Calculations on AuLi in I41/amd with r2SCAN yield a volume of the unit cell (8 atoms) of 123.7 Å³.